Computed values

r2SCAN meta-GGA run on InP(100) with a Gd overlayer finished: interfacial energy = -3.08 J/m2
r2SCAN meta-GGA run on Si(100) with a WSi2 overlayer, with H segregated at the interface finished: interfacial energy = 1.67 J/m2
r2SCAN meta-GGA run on Ge(111) with a ZrRu overlayer finished: interfacial energy = 0.55 J/m2
r2SCAN meta-GGA run on RhSn2 on Si(001) finished: interfacial energy = 0.71 J/m2
r2SCAN meta-GGA run on NiSi on Si(001), with segregated Al finished: interfacial energy = 1.26 J/m2
r2SCAN meta-GGA run on Rh2Si on AlN(000-1) finished: interfacial energy = 2.14 J/m2
r2SCAN meta-GGA run on c-BN(110) with an Y3Au2 overlayer finished: interfacial energy = 2.55 J/m2
r2SCAN meta-GGA run on TiN on Ga2AsSb(110) finished: interfacial energy = 1.93 J/m2
r2SCAN meta-GGA run on ZnO(0001) with a TiOs overlayer finished: interfacial energy = -0.42 J/m2
r2SCAN meta-GGA run on ZnO(0001) with a Sc5Sn3 overlayer finished: interfacial energy = -4.44 J/m2
r2SCAN meta-GGA run on CoSi2 on CdS(10-10) finished: interfacial energy = 1.67 J/m2
r2SCAN meta-GGA run on ZrW2 on Ge(110) finished: interfacial energy = -0.71 J/m2